Computed values

We ran r²SCAN on MgAlO(PO₄) (P2₁/c, #14) and found that its volume of the unit cell (32 atoms) is 396.5 Å³ and its volume per atom is 12.39 Å³.

We ran r²SCAN on Ba2Mg12Ge7 (P-3) and found that its volume of the unit cell (21 atoms) is 473.3 Å³.

We ran MS2 on mullite-type Bi₂Ga₄O₉ and found that its volume of the unit cell is 391.2 Å³ and its number of formula units Z is 2.

We ran r²SCAN on Mn₃Pd₂PtNi₆ intermetallic (C2/m, #12) and found that its volume of the unit cell (24 atoms) is 300.1 Å³.

We ran MACE-MPA-0 (machine-learned potential) on SrIr2O6 (P-31m) and found that its volume of the unit cell is 131.7 Å³ and its number of atoms in the cell is 9.

We ran PBEsol on rubidium nickel hydride (Rb₃NiH₆) (Fm-3m, #225) and found that its volume of the unit cell is 626.5 Å³, its number of formula units Z is 4 and its volume per atom is 15.66 Å³.

When Y2AgAu3In2 (P-4m2) is calculated with TM, the volume of the unit cell is 164.0 Å³ and the number of atoms in the cell is 8.

When LaAgTe (P4/nmm) is calculated with HSE06, the volume of the unit cell is 178.7 Å³ and the number of formula units Z is 2.

When BaSrPt (R-3m) is calculated with vdW-DF-cx, the volume of the unit cell (hexagonal axes, 18 atoms) is 711.9 Å³.

We ran r²SCAN on MgIrZn2 (I4/mmm) and found that its volume of the unit cell is 114.4 Å³ and its number of formula units Z is 2.

We ran SevenNet-0 (machine-learned potential) on HfSbTe (Immm, #71) (remark: doubtful: it relaxed to a cell whose proportions differ from the given one's by over 8%) and found that its volume of the unit cell (12 atoms) is 309.5 Å³.

We ran r²SCAN on CaMg(TeO₃)₂ (P2₁/c, #14) and found that its volume of the unit cell (Z = 2) is 271.0 Å³.